{"compound": "orthorhombic Ca4Bi6O13", "space_group": "Amm2, #38", "method": "r²SCAN", "S_vib(50 K) [J/(mol K)]": 71, "S_vib(100 K) [J/(mol K)]": 198, "S_vib(200 K) [J/(mol K)]": 430, "S_vib(298 K) [J/(mol K)]": 612, "S_vib(600 K) [J/(mol K)]": 978, "S_vib(1000 K) [J/(mol K)]": 1263, "experimental value": "standard entropy = 574.1 J/(mol K) (298.15 K, low-temperature heat capacity)"}
{"compound": "hexagonal Sc6FeS2", "space_group": "P-62m, #189", "method": "r²SCAN", "E_hull [meV/atom]": 154, "cohesive energy [eV/atom]": 4.68, "total density of states (TDOS) at EF [per eV per atom]": 0.84, "band-structure Sommerfeld coefficient γ_band [mJ/(mol K²)]": 17.91, "volumetric mass density [g cm⁻³]": 3.85}
{"compound": "orthorhombic Zr3Pt4Si4", "space_group": "Immm, #71", "method": "r²SCAN", "E_hull [meV/atom]": 40, "cohesive energy [eV/atom]": 6.41, "total density of states (TDOS) at EF [per eV per atom]": 0.19, "band-structure Sommerfeld coefficient γ_band [mJ/(mol K²)]": 4.8, "volumetric mass density [g cm⁻³]": 10.84, "ΔHf (incl. SOC) [eV/atom]": -1.084}
{"compound": "orthorhombic Hf2ZrNiRh2Al3", "space_group": "Amm2, #38", "method": "r²SCAN", "E_hull [meV/atom]": 1, "cohesive energy [eV/atom]": 5.81, "total density of states (TDOS) at EF [per eV per atom]": 0.49, "band-structure Sommerfeld coefficient γ_band [mJ/(mol K²)]": 10.53, "volumetric mass density [g cm⁻³]": 8.89, "ΔHf (incl. SOC) [eV/atom]": -0.840}
{"compound": "orthorhombic HfCo6Al5", "space_group": "Cmmm, #65", "method": "r²SCAN", "E_hull [meV/atom]": 42, "cohesive energy [eV/atom]": 4.89, "total density of states (TDOS) at EF [per eV per atom]": 0.24, "band-structure Sommerfeld coefficient γ_band [mJ/(mol K²)]": 6.8, "volumetric mass density [g cm⁻³]": 7.57, "ΔHf (incl. SOC) [eV/atom]": -0.504}
{"compound": "Ti2Se3", "space_group": "R-3c", "system": "+0.5% biaxial strain in the (0001) plane", "method": "PBEsol+DMFT", "Sommerfeld coefficient [mJ/(mol K²)]": 16.235}
{"compound": "C54 TiGe2", "space_group": "Fddd", "system": "-1.5% uniaxial strain along [001]", "method": "PBEsol+DMFT", "Sommerfeld coefficient [mJ/(mol K²)]": 2.652}
{"compound": "indium tungsten zinc oxide glass (W/(In+W+Zn) = 0.16, Zn/(In+W+Zn) = 0.13)", "method": "r²SCAN+rVV10", "remark": "a learned potential made the glass", "vibrational entropy at 300 K [k_B per atom]": 2.71, "energy of zero-point motion [meV/atom]": 63.0}
{"compound": "orthorhombic La2YAu", "space_group": "Imm2, #44", "method": "r²SCAN", "E_hull [meV/atom]": 101, "cohesive energy [eV/atom]": 4.25, "total density of states (TDOS) at EF [per eV per atom]": 1.12, "band-structure Sommerfeld coefficient γ_band [mJ/(mol K²)]": 10.56, "volumetric mass density [g cm⁻³]": 7.50, "ΔHf (incl. SOC) [eV/atom]": -0.416}
{"compound": "orthorhombic Ag5PTe2Se4", "space_group": "Amm2, #38", "method": "r²SCAN+rVV10", "E_hull [meV/atom]": 60, "cohesive energy [eV/atom]": 3.00, "total density of states (TDOS) at EF [per eV per atom]": 0.17, "band-structure Sommerfeld coefficient γ_band [mJ/(mol K²)]": 4.7, "volumetric mass density [g cm⁻³]": 6.43, "ΔHf (incl. SOC) [eV/atom]": -0.061}
{"compound": "tetragonal dimolybdenum boride (Mo2B)", "method": "PBEsol+DMFT", "Sommerfeld coefficient [mJ/(mol K²)]": 5.496, "experimental value": "Sommerfeld coefficient = 8.52 mJ/(mol K²)"}
{"compound": "orthorhombic LaRuGa4", "space_group": "Cmcm, #63", "method": "r²SCAN", "E_hull [meV/atom]": 105, "cohesive energy [eV/atom]": 4.12, "total density of states (TDOS) at EF [per eV per atom]": 0.44, "band-structure Sommerfeld coefficient γ_band [mJ/(mol K²)]": 6.24, "volumetric mass density [g cm⁻³]": 7.50}
{"compound": "CdBe4Te5", "space_group": "I-4m2", "method": "r²SCAN+rVV10, harmonic", "first phonon band gap edge ratio from r2SCAN (upper/lower, 1 when there is no gap)": 1.12, "r2SCAN ZPE [meV/atom]": 44.6, "S_vib(298 K, r2SCAN) [J/(mol K)]": 308}
{"compound": "fluorite-type barium fluoride (BaF2)", "system": "C2/m before relaxation", "method": "PET-OMAD-S (machine-learned potential)", "frequency of the lowest Γ-point optical mode (negative values denote imaginary frequencies) [cm^-1]": 174.6, "mean coefficient of linear thermal expansion at T = 300 K [10⁻⁶/K]": 20.68, "Grüneisen parameter at 300 K": 1.914, "Cp at 300 K [J/(mol K)]": 72.57, "absolute entropy at 298.15 K [J/(mol K)]": 99.06, "experimental value": "Grüneisen parameter = 1.57 (high-temperature value, thermal expansion), heat capacity = 70.5 J/(mol K), standard entropy = 96.4 J/(mol K) (298 K)"}
{"compound": "monoclinic PdAlTe4", "space_group": "C2/m, #12", "system": "(001) plane strained biaxially by -1.6%", "method": "PBEsol+DMFT", "Sommerfeld coefficient [mJ/(mol K²)]": 5.934}
{"compound": "cubic NbMn4Ir", "space_group": "F-43m, #216", "method": "r²SCAN", "E_hull [meV/atom]": 181, "cohesive energy [eV/atom]": 4.50, "total density of states (TDOS) at EF [per eV per atom]": 0.57, "band-structure Sommerfeld coefficient γ_band [mJ/(mol K²)]": 8.04, "volumetric mass density [g cm⁻³]": 10.14, "ΔHf (incl. SOC) [eV/atom]": -0.092}
{"compound": "orthorhombic Pd3Au2Zn", "space_group": "Cmmm, #65", "method": "r²SCAN", "E_hull [meV/atom]": 10, "cohesive energy [eV/atom]": 3.73, "total density of states (TDOS) at EF [per eV per atom]": 0.26, "band-structure Sommerfeld coefficient γ_band [mJ/(mol K²)]": 3.72, "volumetric mass density [g cm⁻³]": 13.87, "ΔHf (incl. SOC) [eV/atom]": -0.297}
{"compound": "SrTa2O6", "space_group": "P-31m", "method": "PET-OMAD-S (machine-learned potential)", "frequency of the lowest Γ-point optical mode (negative values denote imaginary frequencies) [cm^-1]": 39.09, "mean coefficient of linear thermal expansion at T = 300 K [10⁻⁶/K]": 6.788, "Grüneisen parameter at 300 K": 0.754, "Cp at 300 K [J/(mol K)]": 173.79, "absolute entropy at 298.15 K [J/(mol K)]": 205.02}
{"compound": "rhombohedral HfZrVSe6", "space_group": "R3, #146", "method": "PBEsol+DMFT", "Sommerfeld coefficient [mJ/(mol K²)]": 46.521}
{"compound": "orthorhombic TbWC2", "space_group": "Pnma, #62", "method": "r²SCAN", "remark": "4f levels left out", "E_hull [meV/atom]": 5, "total density of states (TDOS) at EF [per eV per atom]": 0.28, "band-structure Sommerfeld coefficient γ_band [mJ/(mol K²)]": 2.64, "volumetric mass density [g cm⁻³]": 11.62, "ΔHf (incl. SOC) [eV/atom]": -0.372}
{"compound": "SiMgON glass (28.9 at.% Si, 13.6 at.% Mg, 29.9 at.% O and 27.6 at.% N)", "method": "r²SCAN+rVV10", "remark": "a learned potential made the glass", "vibrational entropy at 300 K [k_B per atom]": 1.54, "energy of zero-point motion [meV/atom]": 99.2}
{"compound": "monoclinic Pd5Au5Al2", "space_group": "C2/m, #12", "method": "r²SCAN", "E_hull [meV/atom]": 70, "cohesive energy [eV/atom]": 4.12, "total density of states (TDOS) at EF [per eV per atom]": 0.33, "band-structure Sommerfeld coefficient γ_band [mJ/(mol K²)]": 9.2, "volumetric mass density [g cm⁻³]": 13.8, "ΔHf (incl. SOC) [eV/atom]": -0.391}
{"compound": "cubic SrScAl4", "space_group": "F-43m, #216", "method": "r²SCAN", "E_hull [meV/atom]": 102, "cohesive energy [eV/atom]": 3.68, "total density of states (TDOS) at EF [per eV per atom]": 0.51, "band-structure Sommerfeld coefficient γ_band [mJ/(mol K²)]": 7.26, "volumetric mass density [g cm⁻³]": 3.23}
{"compound": "tetragonal YCo2Sb2", "space_group": "I4/mmm, #139", "method": "r²SCAN", "E_hull [meV/atom]": 239, "cohesive energy [eV/atom]": 4.09, "total density of states (TDOS) at EF [per eV per atom]": 0.37, "band-structure Sommerfeld coefficient γ_band [mJ/(mol K²)]": 4.30, "volumetric mass density [g cm⁻³]": 7.76, "ΔHf (incl. SOC) [eV/atom]": -0.356}
{"compound": "VSiC2", "space_group": "R3m", "system": "on the lattice of MoSiC2", "method": "PBEsol+DMFT", "Sommerfeld coefficient [mJ/(mol K²)]": 7.952}
{"compound": "ITZO glass (Zn:In:Sn = 40:34:26)", "method": "r²SCAN+rVV10", "remark": "a learned potential made the glass", "vibrational entropy at 300 K [k_B per atom]": 2.65, "energy of zero-point motion [meV/atom]": 61.5}
{"compound": "Se-S-Ge glass (16 at.% S and 9 at.% Ge, balance Se)", "method": "r²SCAN+rVV10", "remark": "a learned potential made the glass", "vibrational entropy at 300 K [k_B per atom]": 5.00, "energy of zero-point motion [meV/atom]": 28.4}
{"compound": "hexagonal SrMn2Pt3", "space_group": "P6/mmm, #191", "method": "r²SCAN", "E_hull [meV/atom]": 75, "cohesive energy [eV/atom]": 4.95, "total density of states (TDOS) at EF [per eV per atom]": 0.53, "band-structure Sommerfeld coefficient γ_band [mJ/(mol K²)]": 7.56, "volumetric mass density [g cm⁻³]": 11.54, "ΔHf (incl. SOC) [eV/atom]": -0.708}
{"compound": "CoAm2O4", "space_group": "P-1", "method": "r²SCAN+U", "total density of states (TDOS) at EF [per eV per atom]": 0.40, "band-structure Sommerfeld coefficient γ_band [mJ/(mol K²)]": 6.51, "volumetric mass density [g cm⁻³]": 11.02, "ΔHf (incl. SOC) [eV/atom]": -2.619, "density of states at the Fermi energy including spin-orbit interaction [per eV per atom]": 0.63}
{"compound": "tetragonal LaCoSiP", "space_group": "P4/nmm, #129", "method": "PBEsol+DMFT", "Sommerfeld coefficient [mJ/(mol K²)]": 11.556}
{"compound": "Co25Al4", "space_group": "I-43m", "method": "r²SCAN+DMFT at 600 K with a fixed double counting", "proportion of states on the magnetic ions at the poorer edge of the DMFT band gap, defined as 0 if the gap is absent or set by a broad band [%]": 0.00, "electronic heat capacity coefficient by DMFT [mJ/(mol K²)]": 403}
{"compound": "CaZnOSe", "space_group": "P63mc", "method": "r²SCAN", "S_vib(50 K) [J/(mol K)]": 11.6, "S_vib(100 K) [J/(mol K)]": 37.6, "S_vib(200 K) [J/(mol K)]": 84.0, "S_vib(298 K) [J/(mol K)]": 118.0, "S_vib(600 K) [J/(mol K)]": 183.2, "S_vib(1000 K) [J/(mol K)]": 233.2}